Calculated properties

Ag2AsSe2S (Cmc2_1, no. 36) | r2SCAN+rVV10 | interband ε2 (0.5 eV) 5.2 | interband ε2 (0.75 eV) 5.9 | interband ε2 (1 eV) 7.2 | interband ε2 (1.25 eV) 7.2 | interband ε2 (1.5 eV) 4.2 | interband ε2 (2 eV) 1.6
Mg4Ga3 (P63/m) | r2SCAN meta-GGA | interband ε2 (3 eV) 6.2 | interband ε2 (5 eV) 1.4
KRh2SbP (I4mm) | r2SCAN meta-GGA | interband ε2 (3 eV) 9.8 | interband ε2 (5 eV) 5.7
Sn3P4 (C2/m, no. 12) | r2SCAN meta-GGA | interband ε2 (3 eV) 16 | interband ε2 (5 eV) 10
Y3Ni4Zn7 (C2/m, no. 12) | r2SCAN meta-GGA | interband ε2 (3 eV) 11 | interband ε2 (5 eV) 5.4
Rh2HfIn (P4/mmm) | r2SCAN meta-GGA | interband ε2 (0.5 eV) 12 | interband ε2 (0.75 eV) 10 | interband ε2 (1 eV) 17 | interband ε2 (1.25 eV) 25 | interband ε2 (1.5 eV) 22 | interband ε2 (2 eV) 19
Y2NiCu3Al4 (P-4m2, no. 115) | r2SCAN meta-GGA | interband ε2 (0.5 eV) 75 | interband ε2 (0.75 eV) 39 | interband ε2 (1 eV) 28 | interband ε2 (1.25 eV) 18 | interband ε2 (1.5 eV) 17 | interband ε2 (2 eV) 7.8
Nb6WGa (Pm-3) | r2SCAN meta-GGA | interband ε2 (3 eV) 16 | interband ε2 (5 eV) 12
SrCaAg2 (P4/mmm, no. 123) | r2SCAN meta-GGA | interband ε2 (0.5 eV) 20 | interband ε2 (0.75 eV) 4.9 | interband ε2 (1 eV) 3.5 | interband ε2 (1.25 eV) 4.1 | interband ε2 (1.5 eV) 5.7 | interband ε2 (2 eV) 9.0
TiCo4Pt (F-43m) | r2SCAN meta-GGA | interband ε2 (3 eV) 21 | interband ε2 (5 eV) 8.2
SrNiGe3 (I4mm, no. 107) | r2SCAN meta-GGA | interband ε2 (3 eV) 18 | interband ε2 (5 eV) 9.1
cubic CoSe2 (Pa-3, no. 205) | r2SCAN meta-GGA | interband ε2 (0.5 eV) 32 | interband ε2 (0.75 eV) 23 | interband ε2 (1 eV) 13 | interband ε2 (1.25 eV) 7.0 | interband ε2 (1.5 eV) 5.0 | interband ε2 (2 eV) 13